HSE06+SOC run on In0.25Al0.375Ga0.375P/AlP0.875As0.125 heterojunction, pseudomorphic on GaAs(001) finished: band offset CBM(AlAs0.125P0.875) − CBM(In0.25Al0.375Ga0.375P) = -0.344 eV, band offset VBM(In0.25Al0.375Ga0.375P) − VBM(AlAs0.125P0.875) = 0.227 eV, calculated energy gap of In0.25Al0.375Ga0.375P = 1.982 eV, calculated energy gap of AlP0.875As0.125 = 1.864 eV
HSE06+SOC run on Zn0.25Cd0.5Mg0.25S/Mg0.8125Hg0.1875S heterojunction, pseudomorphic on Mg0.8125Hg0.1875S(001) finished: band offset CBM(Hg0.1875Mg0.8125S) − CBM(Zn0.25Cd0.5Mg0.25S) = 0.131 eV, band offset VBM(Zn0.25Cd0.5Mg0.25S) − VBM(Hg0.1875Mg0.8125S) = 0.238 eV, calculated energy gap of Zn0.25Cd0.5Mg0.25S = 2.831 eV, calculated energy gap of Mg0.8125Hg0.1875S = 3.200 eV
a dielectric-dependent hybrid+SOC run on β-Ga1.75Al0.25O3/β-In0.25Al0.75GaO3 heterojunction, pseudomorphic on β-Ga2O3(010) finished: band offset CBM(β-In0.25Al0.75GaO3) − CBM(β-Ga1.75Al0.25O3) = 0.256 eV, calculated energy gap of β-Ga1.75Al0.25O3 = 5.240 eV, calculated energy gap of β-In0.25Al0.75GaO3 = 5.541 eV
HSE06+SOC run on Hg0.4375Mg0.5625S0.75Se0.25/Cd0.8125Hg0.1875S heterojunction, pseudomorphic on Hg0.0625Cd0.9375S(110) finished: band offset CBM(Hg0.1875Cd0.8125S) − CBM(Hg0.4375Mg0.5625S0.75Se0.25) = -0.205 eV, band offset VBM(Hg0.4375Mg0.5625S0.75Se0.25) − VBM(Hg0.1875Cd0.8125S) = -0.033 eV, calculated energy gap of Hg0.4375Mg0.5625S0.75Se0.25 = 1.974 eV, calculated energy gap of Cd0.8125Hg0.1875S = 1.737 eV
a dielectric-dependent hybrid+SOC run on Ba0.5Sr0.5Zr0.25Ti0.75O3/LaIn0.5Al0.5O3 heterojunction, pseudomorphic on SrTiO3(001) (remark: this method failed a lab check: barrier for electrons) finished: band offset CBM(LaAl0.5In0.5O3) − CBM(Ba0.5Sr0.5Zr0.25Ti0.75O3) = 2.498 eV
HSE06+SOC run on Ga0.5625Al0.4375Sb/AlSb heterojunction, pseudomorphic on InAs(001) finished: band offset CBM(AlSb) − CBM(Al0.4375Ga0.5625Sb) = 0.048 eV, band offset VBM(Al0.4375Ga0.5625Sb) − VBM(AlSb) = 0.258 eV, calculated energy gap of Ga0.5625Al0.4375Sb = 1.113 eV, calculated energy gap of AlSb = 1.419 eV
HSE06+SOC run on Ga0.5625Al0.4375N/AlN heterojunction, pseudomorphic on AlN(0001) finished: band offset CBM(AlN) − CBM(Al0.4375Ga0.5625N) = 0.896 eV, calculated energy gap of Ga0.5625Al0.4375N = 4.26 eV, calculated energy gap of AlN = 5.64 eV
HSE06+SOC run on Al0.5625Ga0.4375As0.375Sb0.625/AlSb0.3125As0.6875 heterojunction, pseudomorphic on InP(001) finished: band offset CBM(AlAs0.6875Sb0.3125) − CBM(Al0.5625Ga0.4375As0.375Sb0.625) = -0.282 eV, band offset VBM(Al0.5625Ga0.4375As0.375Sb0.625) − VBM(AlAs0.6875Sb0.3125) = 0.436 eV, calculated energy gap of Al0.5625Ga0.4375As0.375Sb0.625 = 1.369 eV, calculated energy gap of AlSb0.3125As0.6875 = 1.523 eV
a dielectric-dependent hybrid+SOC run on KTa0.25Sb0.75O3/YScO3 on YScO3(001) (remark: this method failed a lab check: barrier for electrons) finished: band offset CBM(YScO3) − CBM(KTa0.25Sb0.75O3) = 4.044 eV
a dielectric-dependent hybrid+SOC run on β-Al0.75In0.5Ga0.75O3/β-In0.25Ga1.75O3 on β-In0.25Ga1.75O3(−201) finished: band offset CBM(β-In0.25Ga1.75O3) − CBM(β-Al0.75In0.5Ga0.75O3) = -0.314 eV, calculated energy gap of β-Al0.75In0.5Ga0.75O3 = 4.957 eV, calculated energy gap of β-In0.25Ga1.75O3 = 4.757 eV
HSE06+SOC run on AlP0.8125As0.1875/Ga0.875In0.125P heterojunction, pseudomorphic on GaP(001) finished: band offset CBM(In0.125Ga0.875P) − CBM(AlAs0.1875P0.8125) = 0.563 eV, band offset VBM(AlAs0.1875P0.8125) − VBM(In0.125Ga0.875P) = -0.486 eV, calculated energy gap of AlP0.8125As0.1875 = 2.029 eV, calculated energy gap of Ga0.875In0.125P = 2.106 eV
HSE06+SOC run on AlAs0.625Sb0.375/In0.5625Al0.4375As0.6875Sb0.3125 on InP(001) finished: band offset CBM(In0.5625Al0.4375As0.6875Sb0.3125) − CBM(AlAs0.625Sb0.375) = -0.265 eV, band offset VBM(AlAs0.625Sb0.375) − VBM(In0.5625Al0.4375As0.6875Sb0.3125) = -0.309 eV, calculated energy gap of AlAs0.625Sb0.375 = 1.523 eV, calculated energy gap of In0.5625Al0.4375As0.6875Sb0.3125 = 0.948 eV